{"formula": "Ta3Nb5Pt2", "sg": "Amm2", "xc": "HSE06", "unit cell volume [Å³]": 346.2, "number of formula units Z": 2}
{"formula": "MnVTe4", "sg": "P2/m", "xc": "r2SCAN+rVV10", "unit cell volume (6 atoms) [Å³]": 160.4}
{"formula": "η6-Cu5Sn4", "xc": "r2SCAN+rVV10", "unit cell volume (54 atoms) [Å³]": 929.9}
{"formula": "manganese titanium sulfide MnTi6S12", "sg": "C2/m", "xc": "r2SCAN", "unit cell volume [Å³]": 726.9, "number of atoms in the cell": 38}
{"formula": "Ag3NbS2TeSe", "sg": "Cm", "xc": "vdW-DF3-opt1", "unit cell volume (16 atoms) [Å³]": 442.6}
{"formula": "Mo4ZnSiC2", "sg": "P-6m2", "xc": "r2SCAN", "unit cell volume [Å³]": 104.0, "number of atoms in the cell": 8, "volume per atom [Å³]": 13.00}
{"formula": "zirconium tin oxide Zr5Sn3O", "sg": "P6_3/mcm", "xc": "r2SCAN", "unit cell volume [Å³]": 355.5, "number of atoms in the cell": 18}
{"formula": "Li2HgSiSe4", "sg": "I-42m", "xc": "SevenNet-0 (machine-learned potential)", "unit cell volume (Z = 2) [Å³]": 399.0}